When Mn2Pt9Sb in P4/mmm is calculated with r2SCAN meta-GGA, the Sb 5p PDOS per atom integrated over occupied states is 3.0 and the DOS-weighted average of E − E_F over occupied Sb 5p states is -5.76 eV.

When C16H10Br2F4N6O2 in P-1 is calculated with r2SCAN+rVV10, the C 2p PDOS per atom integrated over occupied states is 2.5, the occupied C 2p band centre relative to the VBM is -5.66 eV, the H 1s PDOS per atom integrated over occupied states is 0.6, the occupied H 1s band centre relative to the VBM is -6.52 eV, the O 2p PDOS per atom integrated over occupied states is 4.7 and the occupied O 2p band centre relative to the VBM is -2.73 eV.

When Ta5Nb2V in Pbam is calculated with r2SCAN meta-GGA, the Ta 5d PDOS per atom integrated over occupied states is 4.0, the DOS-weighted average of E − E_F over occupied Ta 5d states is -1.74 eV, the Nb 4d PDOS per atom integrated over occupied states is 4.3, the DOS-weighted average of E − E_F over occupied Nb 4d states is -1.77 eV, the V 3d PDOS per atom integrated over occupied states is 3.8 and the DOS-weighted average of E − E_F over occupied V 3d states is -1.47 eV.

We ran r2SCAN meta-GGA on La2MnIr4Ge3 in P-4m2 and found that its Ir 5d PDOS per atom integrated over occupied states is 8.1, its DOS-weighted average of E − E_F over occupied Ir 5d states is -2.97 eV, its Ge 4s PDOS per atom integrated over occupied states is 1.4, its DOS-weighted average of E − E_F over occupied Ge 4s states is -9.48 eV, its Ge 4p PDOS per atom integrated over occupied states is 2.8 and its DOS-weighted average of E − E_F over occupied Ge 4p states is -3.99 eV.

When Pd2AgZn9 in P4/mmm is calculated with r2SCAN meta-GGA, the Pd 4d PDOS per atom integrated over occupied states is 9.6, the DOS-weighted average of E − E_F over occupied Pd 4d states is -3.65 eV, the Ag 4d PDOS per atom integrated over occupied states is 9.8, the DOS-weighted average of E − E_F over occupied Ag 4d states is -5.77 eV, the Zn 3d PDOS per atom integrated over occupied states is 10 and the DOS-weighted average of E − E_F over occupied Zn 3d states is -7.91 eV.

When Cs2PbF4 in I4/mmm is calculated with r2SCAN meta-GGA, the Cs 5p PDOS per atom integrated over occupied states is 5.9, the occupied Cs 5p band centre relative to the VBM is -7.67 eV, the Pb 6s PDOS per atom integrated over occupied states is 1.9, the occupied Pb 6s band centre relative to the VBM is -5.40 eV, the Pb 6p PDOS per atom integrated over occupied states is 0.7 and the occupied Pb 6p band centre relative to the VBM is -4.39 eV.

When pararammelsbergite (NiAs2) is calculated with r2SCAN meta-GGA, the Ni 3d PDOS per atom integrated over occupied states is 8.7, the DOS-weighted average of E − E_F over occupied Ni 3d states is -2.82 eV, the As 4s PDOS per atom integrated over occupied states is 1.7, the DOS-weighted average of E − E_F over occupied As 4s states is -11.18 eV, the As 4p PDOS per atom integrated over occupied states is 3.4 and the DOS-weighted average of E − E_F over occupied As 4p states is -3.76 eV.

When Sc5SbSe5 in C2/m is calculated with r2SCAN meta-GGA, the Se 4p PDOS per atom integrated over occupied states is 4.8 and the DOS-weighted average of E − E_F over occupied Se 4p states is -4.26 eV.

When Zr2FePdBi2 in I-42d is calculated with r2SCAN meta-GGA, the Zr 4d PDOS per atom integrated over occupied states is 3.1, the occupied Zr 4d band centre relative to the VBM is -1.99 eV, the Fe 3d PDOS per atom integrated over occupied states is 7.1, the occupied Fe 3d band centre relative to the VBM is -0.94 eV, the Pd 4d PDOS per atom integrated over occupied states is 9.2 and the occupied Pd 4d band centre relative to the VBM is -4.03 eV.

When Zn7Sb2O12 in C2/c is calculated with r2SCAN meta-GGA, the Zn 3d PDOS per atom integrated over occupied states is 9.9, the occupied Zn 3d band centre relative to the VBM is -4.73 eV, the Sb 5s PDOS per atom integrated over occupied states is 0.7, the occupied Sb 5s band centre relative to the VBM is -8.97 eV, the Sb 5p PDOS per atom integrated over occupied states is 1.1 and the occupied Sb 5p band centre relative to the VBM is -5.68 eV.

When LiYP4O12 in C2/c is calculated with r2SCAN meta-GGA, the Y 4d PDOS per atom integrated over occupied states is 1.1, the occupied Y 4d band centre relative to the VBM is -3.20 eV, the P 3p PDOS per atom integrated over occupied states is 1.1, the occupied P 3p band centre relative to the VBM is -5.42 eV, the O 2p PDOS per atom integrated over occupied states is 5.0 and the occupied O 2p band centre relative to the VBM is -2.56 eV.

When LaRh2B2 in Fddd is calculated with r2SCAN meta-GGA, the B 2p PDOS per atom integrated over occupied states is 2.3 and the DOS-weighted average of E − E_F over occupied B 2p states is -3.86 eV.

When Bi2V3(PO4)6 in P1 is calculated with r2SCAN+U, the Bi 6s PDOS per atom integrated over occupied states is 1.9, the occupied Bi 6s band centre relative to the VBM is -9.16 eV, the Bi 6p PDOS per atom integrated over occupied states is 1.2, the occupied Bi 6p band centre relative to the VBM is -5.35 eV, the V 3d PDOS per atom integrated over occupied states is 2.9 and the occupied V 3d band centre relative to the VBM is -3.83 eV.

When LaAsO3 in R3m is calculated with r2SCAN meta-GGA, the As 4p PDOS per atom integrated over occupied states is 1.7, the occupied As 4p band centre relative to the VBM is -3.01 eV, the O 2p PDOS per atom integrated over occupied states is 4.8 and the occupied O 2p band centre relative to the VBM is -2.04 eV.

When MoFeNi in C2/m is calculated with r2SCAN meta-GGA, the Mo 4d PDOS per atom integrated over occupied states is 5.4, the DOS-weighted average of E − E_F over occupied Mo 4d states is -2.99 eV, the Fe 3d PDOS per atom integrated over occupied states is 6.7, the DOS-weighted average of E − E_F over occupied Fe 3d states is -2.81 eV, the Ni 3d PDOS per atom integrated over occupied states is 8.8 and the DOS-weighted average of E − E_F over occupied Ni 3d states is -2.26 eV.

When LaPaPt2Ge2 in P-3m1 is calculated with r2SCAN meta-GGA, the Pa 5f PDOS per atom integrated over occupied states is 1.7, the DOS-weighted average of E − E_F over occupied Pa 5f states is -1.45 eV, the Pt 5d PDOS per atom integrated over occupied states is 8.8, the DOS-weighted average of E − E_F over occupied Pt 5d states is -3.90 eV, the Ge 4s PDOS per atom integrated over occupied states is 1.3 and the DOS-weighted average of E − E_F over occupied Ge 4s states is -8.79 eV.